Computed values

SrLa2O4 (Pnma) by r2SCAN → Pugh ratio (K/G) 1.97, longitudinal sound velocity 4.84 km/s, shear wave velocity 2.66 km/s, average sound velocity 2.97 km/s, θD 346 K, κph,min 0.87 W m-1 K-1
RuPtO4 (P21/c), (010) surface, 9.0 Å film by optB86b-vdW → WF 6.40 eV
SnMoO2 (P2/c, no. 13) by HSE06 → calculated band-gap energy 0.00 eV
perovskite FeTiO3 (Pnma) by PBEsol+DMFT at 600 K, paramagnetic → largest instantaneous local magnetic moment along one axis from DMFT 3.88 Bohr magnetons, largest PM-state long-lived site magnetic moment along one axis calculated with DMFT 3.85 Bohr magnetons
K3MnO3Se (R3c, no. 161) by r2SCAN → basal-plane hole effective mass 36 m_0, c-axis hole effective mass 28 m_0
CaAgPaS4 (Imma, no. 74) by r2SCAN+rVV10 → calculated lowest direct bandgap 1.85 eV, calculated SOC-corrected band gap 1.58 eV
Ca2Pd3Ga4Ge (P-4m2, no. 115) by r2SCAN → plasma frequency ωp 4.93 eV, Fermi velocity vF (rms) 6.48 ×10⁵ m/s, resistivity–mean free path product (ρλ) 13.5 ×10⁻¹⁶ Ω m², minimum plasma frequency 2.84 eV, max. plasma freq. 5.70 eV, best-axis ρλ 10.1 ×10⁻¹⁶ Ω m²
Fe2Ni4Al27 (P1, no. 1) by r2SCAN → Fe-3d N(EF) per eV per Fe atom 0.59, Ni-3d N(EF) per eV per Ni atom 0.20, Al-3p N(EF) per eV per Al atom 0.16
Sr3Al2NbO9 (P-3m1, no. 164) by r2SCAN → mean atomic volume 11.6 Å³/atom
BaAg2Sn (R-3m, no. 166) by r2SCAN → DOS at the Fermi level 0.29 per eV per atom
Ca4Sb2O(001) (I4/mmm) with a CuBSe2(101) (I-42d) overlayer by r2SCAN+rVV10 → work of separation (WoS) 1.04 J/m2, closest atomic contact across the interface 2.50 Å, interface dipole 0.80 eV
MnP-type nickel monosilicide, temp. 600 K by r2SCAN → frequency at 50% cumulative lattice thermal conductivity 98 cm-1, frequency at 90% cumulative lattice thermal conductivity 192 cm-1
K2Mg3SnP4 (C222, no. 21) by PBEsol → Debye characteristic temperature from elastic data 232.9 K
CuHg2AlSe4 (I-4), holes by HSE06 with spin–orbit coupling → Seebeck coefficient α for a doping density of 1e+18/cm³ at 300 K 511 uV/K, Seebeck coefficient α for a doping density of 1e+19/cm³ at 300 K 316 uV/K, Seebeck coefficient α for a doping density of 1e+20/cm³ at 300 K 148 uV/K, Seebeck coefficient α for a doping density of 1e+21/cm³ at 300 K 59 uV/K
RhRu (Pm-3m, no. 221) by TPSS → net magnetic moment μ 0.54 Bohr magnetons per atom
chalcopyrite ZnGeSb2 by HSE06 with spin–orbit coupling → intrinsic Seebeck coefficient along the a axis at 300 K -268 uV/K, intrinsic Seebeck coefficient along the a axis at 600 K -170 uV/K, intrinsic Seebeck coefficient along the a axis at 900 K -135 uV/K, intrinsic Seebeck coefficient along the c axis at 300 K -172 uV/K, intrinsic Seebeck coefficient along the c axis at 600 K -141 uV/K, intrinsic Seebeck coefficient along the c axis at 900 K -119 uV/K
Tl3SmBi2S6 (C2/m) by r2SCAN+rVV10 shifted to the HSE06 gap (remark: 4f levels left out) → calculated absorption onset relative to the band gap 0.59 eV, lowest photon energy with direct absorption coefficient α_dir ≥ 10 μm⁻¹ 2.52 eV, direct absorption coefficient at 589 nm 0.62 per μm, ideal solar cell efficiency for a 0.5 μm thick absorber with direct absorption only 14.0 %
YZrSi2 (Amm2) by r2SCAN → mean atomic volume 19.5 Å³/atom
Zr6GaAl (P-6m2) by r2SCAN → mean atomic volume 20.9 Å³/atom
Bi(0001) on YOF(0001) (rhombohedral oxyfluoride structure) by r2SCAN+rVV10 (remark: this method failed a lab check: a work of adhesion's change between two substrates) → interfacial cleavage energy 0.24 J/m2, W_adh (upper limit 2 × metal surface energy) 0.24 J/m2
FeAlTeO6 (P-31c, no. 163) by HSE06 (remark: without scattering by spins) → κph(300 K) along a from HSE06 Boltzmann transport calculations 11.78 W m-1 K-1, HSE06-BTE κl ∥ b at 300 K 11.78 W m-1 K-1, c-axis lattice thermal conductivity at 300 K from the Boltzmann transport equation with HSE06 9.48 W m-1 K-1, isotopically pure mean κL at 300 K (HSE06, BTE) 11.14 W m-1 K-1, phonon thermal conductivity in the direction of highest conductivity at 300 K from HSE06 Boltzmann transport calculations 11.78 W m-1 K-1
Ba2AlSbSe5 (Cmc21, no. 36) by r2SCAN+rVV10 shifted to the HSE06 gap → calculated absorption onset relative to the band gap 0.38 eV, lowest photon energy with direct absorption coefficient α_dir ≥ 10 μm⁻¹ 2.80 eV, direct absorption coefficient at 589 nm 0.00 per μm, ideal solar cell efficiency for a 0.5 μm thick absorber with direct absorption only 13.5 %
MgTi2Rh3 (P4/mmm, no. 123) by PBEsol → ρ(300 K) 44.6 uOhm cm
YAG (YAG) by r2SCAN+U, at the ground state's structure → estimated EC − E_5d(Ce³⁺) 0.67 eV